SrAuSi₃ (I4mm, tetragonal)
functional: r²SCAN
volume of the conventional unit cell: 194.0 Å³
number of formula units Z: 2
volume per atom: 19.40 Å³

Sr₂Co₂O₅ (Pmmm, orthorhombic)
functional: r²SCAN
unit cell volume (Z = 1): 113.4 Å³
volume per atom: 12.60 Å³

Zn2NiO3 (P-3m1)
functional: PET-OMat-S (machine-learned potential)
unit-cell volume (Z = 1): 59.52 Å³

TiAg₅ (P4/mmm, tetragonal)
functional: r²SCAN
conventional cell volume: 102.9 Å³
number of atoms in the cell: 6

MgCd₂S₃ (Imm2, orthorhombic)
functional: r²SCAN
volume of the unit cell: 293.0 Å³
number of atoms in the cell: 12

LaCu2Ga (R-3m)
functional: AM05
unit cell volume (hexagonal axes, Z = 3): 226.8 Å³

Zr₅TaC₂N₄ (P6̄m2, hexagonal)
functional: OFR2
unit-cell volume (12 atoms): 143.9 Å³

Ta₃NbS₇Se (P3m1, trigonal)
functional: PBE+D3(BJ)
conventional cell volume: 224.5 Å³
number of formula units Z: 1

Na2MgSnSe4 (P4/nbm)
functional: r2SCAN+rVV10
unit cell volume: 390.2 Å³
number of formula units Z: 2
volume per atom: 24.39 Å³

HfTi3Bi3 (R-3)
functional: r²SCAN
cell volume (hexagonal axes): 1016 Å³
number of formula units Z: 6

LiMgAlP₂ (I4̄, tetragonal)
functional: r²SCAN
conventional cell volume: 381.0 Å³
number of formula units Z: 4
volume per atom: 19.05 Å³

In₄SbAs₃ (P4̄3m, cubic)
functional: PBEsol
cell volume: 238.4 Å³
number of formula units Z: 1
volume per atom: 29.80 Å³

NaS2F2 (C2/m)
functional: LDA
unit cell volume (Z = 2): 149.4 Å³

Mg₂CoZnO₄ (P4mm, tetragonal)
functional: PBEsol
remark: not the ground state
unit-cell volume (Z = 1): 75.09 Å³

BaCaSiO₄ (P3m1, trigonal)
functional: r²SCAN
volume of the conventional unit cell: 203.8 Å³
number of atoms in the cell: 14

LiCo₂Sn₆ (P4/mbm, tetragonal)
functional: PBE
volume of the unit cell: 355.7 Å³
number of formula units Z: 2